Computed values

With GGA-PBEsol, we obtain for CoCu6 (R-3m) a N(E) within ~0.2 eV of E_F of 0.487 states/eV per atom, a spin polarization P close to the Fermi level of -34.50 % and a largest atomic spin magnetic moment of 1.494 μ_B.

With r2SCAN+U+rVV10, we obtain for K3CrBr6 (P2_1/c) a saturation magnetization of 0.11 T.

With r2SCAN+U, we obtain for barium manganese carbonate (R-3) a mean combined spin moment of each Mn atom and the polarization it induces of 5 μ_B.

With HSE, we obtain for substitutional chlorine on the oxygen site in amorphous Nb28.57O71.43 (site-averaged) (remark: this method missed its lab check; a learned potential made the glass) a vertical trap level above the valence band edge for q = 0 → +1 of 2.59 eV, an E_c − E_vert(0→+1) of 1.72 eV, a vertical trap level above the valence band edge for q = -1 → 0 of 2.75 eV and an E_c − E_vert(-1→0) of 1.59 eV.